DFT results

compound  space group  theory  result
BiGaTeO₆  P312, no. 149  r²SCAN  elastic constant (C11) 280 GPa; elastic constant (C12) 131 GPa; elastic constant (C13) 98.8 GPa; elastic constant (C33) 187 GPa; elastic constant (C44) 74.6 GPa; elastic constant (C15) 27.8 GPa
Fe3Zn2  P-1  r²SCAN  elastic constant (C11) 224 GPa; elastic constant (C12) 100 GPa; elastic constant (C13) 91.3 GPa; elastic constant (C22) 202 GPa; elastic constant (C23) 107 GPa; elastic constant (C33) 221 GPa
ordered Cd₀.₅Zn₀.₅Te₀.₇₅Se₀.₂₅  C2, no. 5  r2SCAN+rVV10  elastic constant (C11) 73.8 GPa; elastic constant (C12) 42.0 GPa; elastic constant (C13) 32.5 GPa; elastic constant (C22) 66.9 GPa; elastic constant (C23) 42.8 GPa; elastic constant (C33) 76.2 GPa
YMgRh  Pnma, no. 62  r²SCAN  elastic constant (C44) 39.8 GPa; elastic constant (C55) 30.6 GPa; elastic constant (C66) 37.2 GPa
Mg₅Zn₄Al₄  I4/m, no. 87  r²SCAN  elastic constant (C16) -6.7 GPa
BaAg6Si2  P4/mmm  r²SCAN  elastic constant (C11) 129 GPa; elastic constant (C12) 36.5 GPa; elastic constant (C13) 71.2 GPa; elastic constant (C33) 112 GPa; elastic constant (C44) 46.5 GPa; elastic constant (C66) 18.8 GPa
TiZn₂Al₅  C2/m, no. 12  r²SCAN  elastic constant (C11) 177 GPa; elastic constant (C12) 34.3 GPa; elastic constant (C13) 52.8 GPa; elastic constant (C22) 160 GPa; elastic constant (C23) 56.8 GPa; elastic constant (C33) 157 GPa
Y₆Bi₅Sb  C2/m, no. 12  r2SCAN+rVV10  elastic constant (C44) 52.0 GPa; elastic constant (C55) 51.8 GPa; elastic constant (C66) 38.6 GPa; elastic constant (C15) -18.7 GPa; elastic constant (C25) 18.8 GPa; elastic constant (C35) 0.1 GPa